First-principles data

monoclinic CaCoGe2O6 in No. 15, 600 K by r2SCAN+U -> median mean free path of heat-carrying phonons 10 nm, median group velocity vg of the heat carriers 3.1 km/s, median relaxation time τ of the heat carriers 2.9 ps
orthorhombic Ti3O3N2 in No. 36, 600 K by r2SCAN meta-GGA -> median mean free path of heat-carrying phonons 21 nm, median group velocity vg of the heat carriers 4.1 km/s, median relaxation time τ of the heat carriers 3.8 ps